Calculated properties

At the r²SCAN+rVV10 with HSE06 band edges level, Pb on Bi's site in BiScS3 (P21/m) (in the growth that favours it most) (remark: further charges may be stable) shows a ΔH_f (E_F = E_VBM + E_g/2) of 0.22 eV.
At the r²SCAN+rVV10 level, K4ZrS4 (P-1) shows an average net Bader charge per K atom of 0.82 e, an average net Bader charge per Zr atom of 2.05 e and an average net Bader charge per S atom of -1.33 e.
According to r²SCAN+rVV10, MgRh₂O₄(100) [Fd3̄m] grown on MgS(100) [Fm3̄m] has a separation work of 1.61 J/m2, a shortest film–substrate distance of 1.92 Å and a dipole-induced potential shift at the interface of 0.995 eV.
According to DFT (LDA), Nb₄TaC₅ (No. 87) (cell parameters taken from Hf₄TaC₅) has a density of states within about 0.2 eV of the Fermi energy of 0.401 states/eV per atom.
At the PET-OMat-S (machine-learned potential) level, A15 Nb₃Au (biaxial ε_∥ = +1.5%, (111) plane) shows a minimum optical phonon frequency ω_min at the Γ point (imaginary modes negative) of 65.19 cm-1.
According to DFT (r2SCAN), Y₄RuAl₁₂ (No. 229) has a stiffness coefficient c11 of 167 GPa, a stiffness coefficient c12 of 51.5 GPa and a stiffness coefficient c44 of 60.2 GPa.
According to r²SCAN+rVV10 with HSE06 band edges, Te on the Cd site in Cd₅TeS₄ (No. 119) (site 2a: 0 0 0) (remark: further charges may be stable) has a trap level E_t − E_v (+/0) of 0.35 eV, a trap depth E_c − E_t (+/0) of 1.04 eV, a trap level E_t − E_v (0/-) of 1.26 eV and a trap depth E_c − E_t (0/-) of 0.12 eV.
At the DFT (r2SCAN) level, Y5AsP4 (Immm) shows an Im ε_inter at ħω = 0.5 eV of 0.51, an Im ε_inter at ħω = 0.75 eV of 0.75, an Im ε_inter at ħω = 1 eV of 7.2, an Im ε_inter at ħω = 1.25 eV of 10, an Im ε_inter at ħω = 1.5 eV of 11 and an Im ε_inter at ħω = 2 eV of 10.
According to DFT (r2SCAN), thallium purple bronze TlMo₆O₁₇ has a formation energy from the elements of -2.1 eV/atom.
According to DFT (r2SCAN), the (210) surface plane of Zn₂SiO₄-III (O-terminated, with Zn and O beneath, from the bulk band edges) has an E_vac − E_VBM of 7.7 eV.
At the DFT (r2SCAN) level, Li₃MgHg₂ (No. 164) shows a DOS(E_F) (with SOC) of 0.30 per eV per atom.
At the r²SCAN+rVV10 level, AcH₂(110) [Fm3̄m] grown on Mg₃Sb₂(101̄1) [P3̄m1] shows a shortest film–substrate distance of 1.87 Å and a dipole-induced potential shift at the interface of -1.12 eV.
According to DFT (PBEsol), Cs2PbF6 (Fm-3m) has a low-frequency dielectric constant of 8.
At the r²SCAN+D3(BJ) level, C₇H₄Br₂O (No. 11) shows a directional harmonic mean hole mass ⟨1/m_h*⟩⁻¹ of 1.271 mₑ.
According to r²SCAN+rVV10, GaAs(110) [F4̄3m] grown on BaSrTi₂O₆(100) [I4mm] [perovskite (110)] has a separation work of 0.602 J/m2, a shortest film–substrate distance of 1.96 Å and a dipole-induced potential shift at the interface of 1.15 eV.
At the Boltzmann equation in r²SCAN+rVV10 level, MgCdTeSe (R3m) shows a coherence fraction κ_C/(κ_P + κ_C) at room temperature from r2SCAN BTE calculations of 0.87 %, a lattice thermal conductivity anisotropy ratio κ_max/κ_min at room temperature (BTE, r2SCAN) of 1.27, a r2SCAN BTE phonon thermal conductivity κ_ph in the direction of poorest heat conduction at room temperature of 5.53 W/m-K, a mean relative phonon linewidth at room temperature (BTE, r2SCAN) of 1.48 % and an average κ_L at room temperature (BTE, r2SCAN) of 6.55 W/m-K.